Simulation summary

Formula, Space group, Functional, Remark, Result
L10 PtFe, -, SCAN, not the ground state, unit cell volume 27.14 Å³; number of formula units Z 1; volume per atom 13.57 Å³
monoclinic Rb2AuCuTe2, C2/m, r2SCAN, -, unit cell volume 471.5 Å³; number of atoms in the cell 12
monoclinic Ga5P3AsSb, Cm, PBEsol, doubtful: it relaxed to a cell whose proportions differ from the given one's by over 8%, unit cell volume 444.1 Å³; number of formula units Z 2; volume per atom 22.21 Å³
orthorhombic Lu2HfO5, Pnma, r2SCAN, -, unit cell volume (Z = 4) 421.8 Å³; volume per atom 13.18 Å³
tetragonal Pt2CuAl, P4/mmm, PBEsol, -, unit cell volume (4 atoms) 54.44 Å³
trigonal In4NP3, P3m1, HSEsol, -, unit cell volume (Z = 1) 179.0 Å³; volume per atom 22.37 Å³
rock-salt SnTe, -, MACE-MPA-0 (machine-learned potential), -, unit cell volume 261.8 Å³; number of atoms in the cell 8
monoclinic MoP2, C2/m, vdW-DF-cx, -, unit cell volume 175.3 Å³; number of atoms in the cell 12
triclinic C11H20N2O4, P-1, r²SCAN+rVV10, -, unit cell volume 539.5 Å³; number of formula units Z 2
hexagonal LaPt, P63/mmc, r²SCAN+rVV10, -, unit cell volume (Z = 2) 104.8 Å³
tetragonal Li2BaTa2O7, I4/mmm, r2SCAN, -, unit cell volume (24 atoms) 289.0 Å³
FeCoPtNi, Pmm2, PBEsol, -, unit cell volume (Z = 1) 47.75 Å³
rhombohedral H2SnWO6, R-3, PBEsol, -, unit cell volume (hexagonal axes) 267.0 Å³; number of formula units Z 3
tetragonal Cs3Re2NCl10, I4/mmm, r²SCAN+rVV10, -, unit cell volume 945.0 Å³; number of atoms in the cell 32
AlPO4, Cc, r2SCAN, -, unit cell volume 376.6 Å³; number of formula units Z 4
rhombohedral CoIrGe2Si2, R-3m, PET-OMat-S (machine-learned potential), -, unit cell volume (hexagonal axes) 275.7 Å³; number of atoms in the cell 18